First-principles data

## Nb2CoGa3 (P63/mmc)
r²SCAN results
average partial charge on niobium by Bader partitioning: 0.75 e
average partial charge on cobalt by Bader partitioning: -0.55 e
average partial charge on gallium by Bader partitioning: -0.32 e

## Y2MoO5 (Pnma)
r2SCAN+U results
average partial charge on yttrium by Bader partitioning: 2.20 e
average partial charge on molybdenum by Bader partitioning: 2.31 e
average partial charge on oxygen by Bader partitioning: -1.34 e

## dimorphite (As$_4$S$_3$) (Pnma)
r2SCAN+rVV10 results
average partial charge on arsenic by Bader partitioning: 0.44 e
average partial charge on sulfur by Bader partitioning: -0.59 e

## VPd$_5$Pt$_2$ (Pbam)
r²SCAN results
average partial charge on vanadium by Bader partitioning: 1.39 e
average partial charge on palladium by Bader partitioning: -0.09 e
average partial charge on platinum by Bader partitioning: -0.47 e

## SrGa2 (P6/mmm)
r²SCAN results
average partial charge on strontium by Bader partitioning: 1.38 e
average partial charge on gallium by Bader partitioning: -0.69 e

## CsPuF4 (Pnma)
r2SCAN+U results
average partial charge on cesium by Bader partitioning: 0.91 e
average partial charge on plutonium by Bader partitioning: 2.35 e
average partial charge on fluorine by Bader partitioning: -0.82 e

## RbNa2ScI6 (R3)
r2SCAN+rVV10 results
average partial charge on rubidium by Bader partitioning: 0.83 e
average partial charge on sodium by Bader partitioning: 0.87 e
average partial charge on scandium by Bader partitioning: 1.83 e
average partial charge on iodine by Bader partitioning: -0.73 e

## YPt$_8$P$_2$ (C2/m)
r²SCAN results
average partial charge on yttrium by Bader partitioning: 1.95 e
average partial charge on platinum by Bader partitioning: -0.34 e
average partial charge on phosphorus by Bader partitioning: 0.40 e

## EuAgBi (P6$_3$/mmc)
r2SCAN+rVV10 results
average partial charge on europium by Bader partitioning: 1.31 e
average partial charge on silver by Bader partitioning: -0.39 e
average partial charge on bismuth by Bader partitioning: -0.93 e

## Zr$_2$Ni$_3$CuAl$_2$ (P3m1)
r²SCAN results
average partial charge on zirconium by Bader partitioning: 1.62 e
average partial charge on nickel by Bader partitioning: -1.68 e
average partial charge on copper by Bader partitioning: -1.25 e
average partial charge on aluminum by Bader partitioning: 1.52 e

## BiSc$_4$N$_3$ (P6$_3$/mmc)
r²SCAN results
average partial charge on bismuth by Bader partitioning: -0.98 e
average partial charge on scandium by Bader partitioning: 1.71 e
average partial charge on nitrogen by Bader partitioning: -1.96 e

## Pt9AuGa2 (P4/mmm)
r²SCAN results
average partial charge on platinum by Bader partitioning: -0.23 e
average partial charge on gold by Bader partitioning: 0.03 e
average partial charge on gallium by Bader partitioning: 1.03 e

## Ce$_6$WO$_{12}$ (R-3)
r2SCAN+U results
average partial charge on cerium by Bader partitioning: 2.19 e
average partial charge on tungsten by Bader partitioning: 2.88 e
average partial charge on oxygen by Bader partitioning: -1.33 e

## SrZnIn2 (Cmcm)
r²SCAN results
average partial charge on strontium by Bader partitioning: 1.38 e
average partial charge on zinc by Bader partitioning: -0.44 e
average partial charge on indium by Bader partitioning: -0.47 e

## ordered MgSe$_{0.75}$S$_{0.25}$ (R3m)
r2SCAN+rVV10 results
average partial charge on magnesium by Bader partitioning: 1.66 e
average partial charge on selenium by Bader partitioning: -1.65 e
average partial charge on sulfur by Bader partitioning: -1.68 e

## Ca3Pd7In2 (R-3m)
r²SCAN results
average partial charge on calcium by Bader partitioning: 1.40 e
average partial charge on palladium by Bader partitioning: -0.70 e
average partial charge on indium by Bader partitioning: 0.35 e

## Sc5Co2Zn (I4/mcm)
r²SCAN results
average partial charge on scandium by Bader partitioning: 1.30 e
average partial charge on cobalt by Bader partitioning: -2.21 e
average partial charge on zinc by Bader partitioning: -2.03 e

## BiTiSe$_2$ (P2/c)
r²SCAN results
average partial charge on bismuth by Bader partitioning: 0.34 e
average partial charge on titanium by Bader partitioning: 1.63 e
average partial charge on selenium by Bader partitioning: -0.99 e

## SrTaF$_7$ (P2$_1$/m)
r²SCAN results
average partial charge on strontium by Bader partitioning: 1.78 e
average partial charge on tantalum by Bader partitioning: 3.30 e
average partial charge on fluorine by Bader partitioning: -0.73 e

## Sc$_5$Ga$_2$Ge (I4/mcm)
r²SCAN results
average partial charge on scandium by Bader partitioning: 1.34 e
average partial charge on gallium by Bader partitioning: -2.03 e
average partial charge on germanium by Bader partitioning: -2.41 e

## DyRhIn (P-62m)
r²SCAN results
average partial charge on dysprosium by Bader partitioning: 1.54 e
average partial charge on rhodium by Bader partitioning: -1.48 e
average partial charge on indium by Bader partitioning: -0.06 e

## Ra3UO6 (P21/c)
r²SCAN results
average partial charge on radium by Bader partitioning: 1.62 e
average partial charge on uranium by Bader partitioning: 2.93 e
average partial charge on oxygen by Bader partitioning: -1.30 e

## InAlSe$_3$ (Cmc2$_1$)
r2SCAN+rVV10 results
average partial charge on indium by Bader partitioning: 1.26 e
average partial charge on aluminum by Bader partitioning: 2.21 e
average partial charge on selenium by Bader partitioning: -1.16 e

## Na$_2$Li$_2$TiSe$_4$ (I-42m)
r2SCAN+rVV10 results
average partial charge on sodium by Bader partitioning: 0.86 e
average partial charge on lithium by Bader partitioning: 0.88 e
average partial charge on titanium by Bader partitioning: 1.67 e
average partial charge on selenium by Bader partitioning: -1.29 e